DFT results

columbite-type magnesium metavanadate, chlorine-for-oxygen substitution, site 8d at 0.1 0.4 0.05 / HSE (remark: further charges may be stable) / ε(0/+1) − E_v: 2.37 eV / E_c − ε(0/+1): 1.20 eV
monoclinic HfO2 in P21/c, Cu on Hf's site / HSE / ε(+1/+2) − E_v: 0.50 eV / E_c − ε(+1/+2): 5.21 eV / ε(−1/+1) − E_v: 0.95 eV / E_c − ε(−1/+1): 4.76 eV
CaGe2O5 in P-1, #2, vacancy on the oxygen sublattice, site 2i at 0.07 0.93 0.25 / DD-RSH-CAM (remark: further charges may be stable) / ε(0/+2) − E_v: 4.49 eV / E_c − ε(0/+2): 1.87 eV / ε(−2/0) − E_v: 5.41 eV / E_c − ε(−2/0): 0.94 eV
BaYAgTe3 in Cmcm, #63, lanthanum-for-barium substitution / r2SCAN+rVV10 with HSE06 band edges / ε(0/+1) − E_v: 1.33 eV / E_c − ε(0/+1): 0.03 eV
Ag2TeS3 in Cc, Ag on Te's site / HSE / ε(−2/−1) − E_v: 1.58 eV / E_c − ε(−2/−1): 0.69 eV / ε(−3/−2) − E_v: 1.60 eV / E_c − ε(−3/−2): 0.67 eV
PZT 50/50 (Pb2ZrTiO6) in P4mm, #99, thallium-for-lead substitution / DD-RSH-CAM / ε(−1/+1) − E_v: 1.13 eV / E_c − ε(−1/+1): 2.76 eV
Hf2TiS6 in C2/m, #12, titanium self-interstitial / r2SCAN+rVV10 with HSE06 band edges (remark: further charges may be stable) / ε(0/+1) − E_v: 1.30 eV / E_c − ε(0/+1): 0.00 eV
Sr3GeO5 in P4/ncc, #130, germanium self-interstitial / r2SCAN with HSE06 band edges (remark: further charges may be stable) / ε(−2/−1) − E_v: 3.94 eV
Ca3Al2P4 in C2/c, #15, vacancy on the aluminum sublattice / HSE / ε(+1/+3) − E_v: 0.16 eV / E_c − ε(+1/+3): 1.77 eV / ε(−1/+1) − E_v: 0.63 eV / E_c − ε(−1/+1): 1.30 eV / ε(−3/−1) − E_v: 1.03 eV / E_c − ε(−3/−1): 0.90 eV
lanthanum niobate (LaNbO4) in I4_1/a, #88, vacancy on the lanthanum sublattice / r2SCAN with HSE06 band edges (remark: further charges may be stable) / ε(+2/+3) − E_v: 0.24 eV / E_c − ε(+2/+3): 5.54 eV / ε(+1/+2) − E_v: 0.70 eV / E_c − ε(+1/+2): 5.08 eV / ε(−2/+1) − E_v: 1.40 eV / E_c − ε(−2/+1): 4.38 eV
barium metatantalate (BaTa2O6) in P-31m, #162, tantalum self-interstitial / HSE / ε(+4/+5) − E_v: 3.21 eV / E_c − ε(+4/+5): 2.72 eV / ε(+3/+4) − E_v: 3.49 eV / E_c − ε(+3/+4): 2.44 eV / ε(+2/+3) − E_v: 3.99 eV / E_c − ε(+2/+3): 1.94 eV
SrZr4(AsO4)6 in R-3, #148, silicon-for-arsenic substitution / HSE / ε(−1/0) − E_v: 1.30 eV / E_c − ε(−1/0): 5.11 eV
Nb2NiRuSn2 in I-42d, #122, gallium-for-tin substitution / r2SCAN with HSE06 band edges / ε(−1/0) − E_v: 0.01 eV / E_c − ε(−1/0): 0.56 eV
Zn3TeSe2 in Cc, Li on Zn's site, site 4a at 0.02 0.24 0.5 / HSE / ε(−1/0) − E_v: 0.06 eV / E_c − ε(−1/0): 2.21 eV
CdGa4As4S in R3m, #160, silicon-for-gallium substitution, site 3a at 0 0 0.4 / DD-RSH-CAM / ε(0/+1) − E_v: 1.42 eV / E_c − ε(0/+1): 0.00 eV
lithium metagermanate (Li2GeO3) in Cmc2_1, #36, germanium self-interstitial / HSE (remark: further charges may be stable) / ε(0/+2) − E_v: 3.80 eV / E_c − ε(0/+2): 1.87 eV